First-principles data

PtNi2CuCo4 (P4mm) by HSE06 hybrid DFT (remark: doubtful: the cell isn't fully relaxed) → unit-cell volume 98.96 Å³, number of formula units Z 1, volume per atom 12.37 Å³
chalcopyrite LiGaTe2 by r2SCAN meta-GGA → volume of the conventional unit cell (Z = 4) 481.8 Å³
orthorhombic Zn2CdS3 (Cmc21, No. 36) by DFT (PBEsol) → volume of the conventional unit cell 500.4 Å³, number of formula units Z 4
hexagonal Rb2W3O9(SeO3) (P63, No. 173) by r2SCAN meta-GGA → volume of the conventional unit cell (Z = 2) 557.6 Å³
orthorhombic K2NaScBi2 (Ibam, No. 72) by r²SCAN+rVV10 → unit cell volume 857.3 Å³, number of atoms in the cell 24
ThCr2Si2-type LaCo2Si2 by DFT (PBE) → cell volume V (10 atoms) 161.4 Å³
monoclinic GaAl7P2As6 (Pm, No. 6) by PET-OMAD-S (machine-learned potential) → conventional cell volume 355.7 Å³, number of atoms in the cell 16, volume per atom 22.23 Å³
cubic Sc2PtAg (Fm-3m, No. 225) by r2SCAN meta-GGA → unit cell volume 297.3 Å³, number of atoms in the cell 16, volume per atom 18.58 Å³
orthorhombic NbCr5 (Cmmm, No. 65) by DFT (PBEsol) → unit cell volume (Z = 2) 146.9 Å³, volume per atom 12.24 Å³
rhombohedral Eu2HCl4 (R-3m, No. 166) by r2SCAN meta-GGA → unit cell volume (hexagonal axes) 1017 Å³, number of formula units Z 6
orthorhombic Cs2AuF (Pnma, No. 62) by r²SCAN+rVV10 → conventional cell volume (16 atoms) 547.5 Å³
LaWBO6 (P21) by DFT (PBE) → unit cell volume 236.7 Å³, number of atoms in the cell 18, volume per atom 13.15 Å³
Ge2Sb2S5 (Cm) by DFT-LDA → volume of the conventional unit cell 396.8 Å³, number of formula units Z 2
monoclinic CrV2O5 (C2/c, No. 15) by HSE06 hybrid DFT → volume of the conventional unit cell (32 atoms) 321.9 Å³, volume per atom 10.06 Å³
trigonal InGa3N4 (P3m1, No. 156) by r2SCAN meta-GGA → volume of the conventional unit cell 99.06 Å³, number of atoms in the cell 8
Hf2Ta2CN3 (P4mm) by r2SCAN meta-GGA → unit cell volume (Z = 1) 90.02 Å³
rhombohedral Au3TeO3F3 (R3, No. 146) by r2SCAN meta-GGA → conventional cell volume (hexagonal axes) 488.8 Å³, number of atoms in the cell 30
orthorhombic FeCoPtNi (Pmmm, No. 47) by PET-OMat-S (machine-learned potential) → volume of the unit cell (Z = 1) 49.57 Å³
La6Ag2ON (P21/c) by r²SCAN+rVV10 → cell volume V 511.2 Å³, number of atoms in the cell 20
orthorhombic Mg2ZnO3 (Pmmm, No. 47) by PET-OMAD-S (machine-learned potential) → unit cell volume (Z = 2) 113.9 Å³, volume per atom 9.492 Å³
Y3SbP2 (Immm) by DFT (PBEsol) → conventional cell volume 289.6 Å³, number of formula units Z 2, volume per atom 24.14 Å³
rhombohedral Li2Cd2PSb (R3m, No. 160) by DFT-LDA → cell volume V (hexagonal axes) 372.2 Å³, number of formula units Z 3
rhombohedral Cs3Au3As2 (R-3m, No. 166) by r2SCAN meta-GGA → conventional cell volume (hexagonal axes, 24 atoms) 812.6 Å³
monoclinic FeRe2O8 (C2/m, No. 12) by r²SCAN+U+rVV10 → volume of the conventional unit cell 317.5 Å³, number of atoms in the cell 22, volume per atom 14.43 Å³
WC-type TaC by DFT-LDA → unit cell volume 22.36 Å³, number of formula units Z 1, volume per atom 11.18 Å³
NaLiMnI4 (I-4) by r2SCAN meta-GGA → cell volume 575.2 Å³, number of atoms in the cell 14
tetragonal Sc3Pd2Pt (P4/mmm, No. 123) by r2SCAN meta-GGA → conventional cell volume (Z = 1) 106.9 Å³
Ni2Al3 (I4/mmm) by r2SCAN meta-GGA → unit-cell volume (Z = 2) 124.6 Å³, volume per atom 12.46 Å³
LiNiZn (Cmmm) by r2SCAN meta-GGA → volume of the unit cell 144.4 Å³, number of atoms in the cell 12
SmAg7Mn7InF48 (P1) by r²SCAN+U → cell volume V (Z = 1) 844.8 Å³
tetragonal Sr3Zn4As2O4 (I4/mmm, No. 139) by HSE06 hybrid DFT → unit cell volume 428.5 Å³, number of formula units Z 2
Sc3FeC4 (Immm) by r2SCAN meta-GGA → unit cell volume (Z = 2) 179.8 Å³